DFT results

| compound | symmetry | system | functional | result |
|---|---|---|---|---|
| Ti2NbZnN | P4/mmm | - | r²SCAN | Ti-3d N(EF) per eV per Ti atom 0.48; Nb-4d N(EF) per eV per Nb atom 0.32; Zn-3d N(EF) per eV per Zn atom 0.006; N-2p N(EF) per eV per N atom 0.041 |
| calcium tantalum oxynitride(100) surface | Pmc2_1, #26 | outermost layer CaO, subsurface O, from the bulk band edges | HSE06 | surface ionisation energy 3.54 eV |
| junction between InAs0.4375P0.5625 and In0.6875Ga0.3125As, pseudomorphic on InP(001) | - | - | HSE06 + spin-orbit coupling | conduction-band offset (In0.6875Ga0.3125As minus InAs0.4375P0.5625) -0.207 eV; valence-band offset (InAs0.4375P0.5625 minus In0.6875Ga0.3125As) -0.212 eV; calculated band gap of InAs0.4375P0.5625 0.896 eV; calculated band gap of In0.6875Ga0.3125As 0.477 eV |
| LaBi3Te6 | P2_1/m, #11 | Mg substituting for La, defect formation energy minimized over growth conditions | r2SCAN+rVV10 with HSE06 band edges | E_form (EF at midgap) 0.75 eV |
| Sr5Bi2O2 | P4/mmm | electrons | HSE06 + spin-orbit coupling | S (900 K, doping 1e+18 cm⁻³) -364 μV K⁻¹; S (900 K, doping 1e+19 cm⁻³) -291 μV K⁻¹; S (900 K, doping 1e+20 cm⁻³) -123 μV K⁻¹ |
| Ag2ZnIn7 | I4/mmm | - | r²SCAN | total magnetic moment per atom 0.00 μB per atom |
| TbTmAg2O4 | P-3m1, #164 | - | r²SCAN | formation enthalpy -2.52 eV/atom |
| InGaSb2(100) [zincblende (110)]/LiC(112) junction | - | - | r2SCAN+rVV10 | work of separation 0.43 J/m²; closest atomic contact across the interface 2.01 Å; interfacial dipole 1.38 eV |
| La5Sn4 | C2/m, #12 | - | r²SCAN | spin contribution to the total magnetic moment with SOC 0.28 μB per formula unit |
| CuMn2O6 | P-31m, #162 | - | r2SCAN+U+rVV10 | reflectivity for light of wavelength 450 nm 25 %; reflectivity for light of wavelength 550 nm 27 %; reflectivity for light of wavelength 633 nm 25 %; reflectivity for light of wavelength 650 nm 25 % |
| iron trigallide | P4_2/mnm, #136 | - | r²SCAN | mass-specific heat capacity at 300 K 0.352 J/(g K) |
| Mn2FeCoHfZrSi4 | P2, #3 | - | AM05 | total magnetic moment per atom 0.60 μB per atom |